r2SCAN+rVV10 gives terbium magnesium aluminum telluride (TbMgAlTe4) in Pnma a unit cell volume (Z = 4) of 906.6 Å³. r2SCAN+rVV10 gives Cu2SnSe2Te in Imm2 a cell volume (12 atoms) of 294.7 Å³. PBE gives manganese tin telluride (MnSn3Te4) in Pm-3m a volume of the conventional unit cell of 246.8 Å³ and a number of atoms in the cell of 8. PBEsol predicts that Ca2MgSbAs in Cmc21 has a conventional cell volume (Z = 4) of 528.2 Å³. r2SCAN predicts that yttrium aluminum silicide (Y3Al2Si4) in C2/m has a unit cell volume (18 atoms) of 355.3 Å³. r2SCAN+rVV10 gives LiZnI3 in P1 a unit cell volume (Z = 4) of 693.4 Å³ and a volume per atom of 34.67 Å³. r2SCAN predicts that intermetallic Cu13Au2 in P-1 has a volume of the unit cell of 185.1 Å³ and a number of atoms in the cell of 15. PET-OMat-S+D3(BJ) (machine-learned potential) gives indium sulfide (InS) in R3m a volume of the unit cell (hexagonal axes) of 313.9 Å³ and a number of atoms in the cell of 12. PBEsol predicts that barium cadmium oxide (BaCd2O3) in P-3m1 has a unit-cell volume of 91.11 Å³ and a number of formula units Z of 1. LDA predicts that Ni in Fm-3m has a unit-cell volume (4 atoms) of 40.12 Å³ and a volume per atom of 10.03 Å³. PBE predicts that zinc arsenide (Zn3As2) in P42/nmc has a volume of the unit cell of 847.2 Å³ and a number of formula units Z of 8. PET-OMat-S (machine-learned potential) predicts that intermetallic Zr2TiIr2In3 in Amm2 has a unit-cell volume of 312.9 Å³ and a number of formula units Z of 2.